Computed values

PET-OMat-S (machine-learned potential) run on Co2Pt2PdMn2Ni [C2/m, monoclinic] finished: volume of the unit cell = 211.0 Å³, number of formula units Z = 2
r²SCAN+U run on BeAl2VO6 [Pnma, orthorhombic] finished: volume of the unit cell = 345.6 Å³, number of formula units Z = 4, volume per atom = 8.640 Å³
PBE+U run on VCr3O6 [R3, rhombohedral] finished: volume of the unit cell (hexagonal axes) = 311.4 Å³, number of atoms in the cell = 30
r²SCAN run on SrAuAl [Pnma, orthorhombic] finished: volume of the unit cell (Z = 4) = 283.1 Å³, volume per atom = 23.59 Å³
r²SCAN+U run on Tl3SnV2F9 [P-3m1, trigonal] finished: volume of the unit cell (Z = 1) = 246.0 Å³
r²SCAN run on Na9Si4 [Cmcm, orthorhombic] finished: volume of the unit cell (52 atoms) = 1221 Å³
r²SCAN run on TiSiSe [P4/nmm] finished: volume of the unit cell (Z = 2) = 103.3 Å³
r²SCAN run on YB12 [Fm-3m] finished: volume of the unit cell (Z = 4) = 420.5 Å³
r²SCAN run on Sr4MgTe5 [R-3m, rhombohedral] finished: volume of the unit cell (hexagonal axes) = 1058 Å³, number of atoms in the cell = 30
r²SCAN+rVV10 run on Fr2AgAmBr6 [Fm-3m] finished: volume of the unit cell (40 atoms) = 1442 Å³, volume per atom = 36.05 Å³
PBEsol run on CaTlN [P4/nmm, tetragonal] finished: volume of the unit cell = 112.8 Å³, number of atoms in the cell = 6
r²SCAN run on Rb2PbO3 [Pnma] finished: volume of the unit cell = 488.8 Å³, number of formula units Z = 4, volume per atom = 20.37 Å³
PBEsol run on Li3AuTe2 [I4132] finished: volume of the unit cell = 1063 Å³, number of atoms in the cell = 48
rev-vdW-DF2 run on BeS [P63mc] finished: volume of the unit cell (8 atoms) = 114.9 Å³
r²SCAN run on NaCaCu2H6 [Fm-3m, cubic] finished: volume of the unit cell = 352.4 Å³, number of formula units Z = 4
r²SCAN run on CsPaF6 [R-3, rhombohedral] finished: volume of the unit cell (hexagonal axes) = 463.4 Å³, number of formula units Z = 3
r²SCAN run on Na3ScU2N6 [C2/m, monoclinic] finished: volume of the unit cell (24 atoms) = 335.8 Å³
r²SCAN run on SrHg2Ga2 [P4/nmm, tetragonal] finished: volume of the unit cell (10 atoms) = 237.6 Å³
r²SCAN run on HfTaB4 [P6/mmm, hexagonal] finished: volume of the unit cell (Z = 1) = 56.79 Å³
r²SCAN+rVV10 run on SrB2S4 [I422] finished: volume of the unit cell = 269.2 Å³, number of atoms in the cell = 14
r²SCAN+rVV10 run on MgP2 [C2/m, monoclinic] finished: volume of the unit cell (Z = 4) = 242.2 Å³
SevenNet-l3i5 (machine-learned potential) run on HfSi2 [Immm, orthorhombic] (remark: doubtful: it relaxed to a cell whose proportions differ from the given one's by over 8%) finished: volume of the unit cell (Z = 2) = 94.70 Å³, volume per atom = 15.78 Å³
PBE run on Sr2Cu6P5 [I4/mmm] finished: volume of the unit cell (26 atoms) = 418.9 Å³
PBEsol run on zircon LuVO4 finished: volume of the unit cell = 304.7 Å³, number of formula units Z = 4
r²SCAN+D3(BJ) run on CaPO3 [R-3, rhombohedral] finished: volume of the unit cell (hexagonal axes, 30 atoms) = 304.3 Å³
r²SCAN run on Ca3RhGa3Ge2 [P-62m] finished: volume of the unit cell (Z = 1) = 180.3 Å³
r²SCAN run on Li3Ag2AuAt6 [P31m, trigonal] finished: volume of the unit cell (12 atoms) = 447.4 Å³, volume per atom = 37.28 Å³
r²SCAN+rVV10 run on SnZr2S2Se4 [C2] finished: volume of the unit cell (18 atoms) = 456.3 Å³
r²SCAN run on Y2Ni4Al5 [Fmmm, orthorhombic] finished: volume of the unit cell (Z = 4) = 715.0 Å³
GAM run on ZnLuAlSeTe3 [P1] finished: volume of the unit cell (Z = 1) = 245.8 Å³
HISS run on MnHgS2 [P3m1, trigonal] finished: volume of the unit cell (Z = 3) = 289.4 Å³, volume per atom = 24.11 Å³
r²SCAN+rVV10 run on CuPt3CrS5 [C2/m, monoclinic] finished: volume of the unit cell = 712.8 Å³, number of atoms in the cell = 40